First-principles data

Calculations on ordered CdTe0.5Se0.5 (P-4m2, #115) with r2SCAN+rVV10, without spin-orbit coupling, at 300 K yield an electron effective mass for density of states calculations of 0.09 m0 and a DOS effective mass md* for holes of 1.35 m0. Calculations on Zr3SnO8 (Pmmm, #47) with a calculation of effective masses (r2SCAN on HSE06's structure, without spin-orbit coupling) yield an electron effective mass for density of states calculations of 0.45 m0, a DOS effective mass md* for holes of 1.86 m0, an average effective mass of holes of 1.89 m0, a smallest vertical gap to the next band up among states near the conduction band edge of 1.07 eV, an electron effective mass in the lightest direction of 0.42 m0 and an electron effective mass in the heaviest direction of 0.59 m0.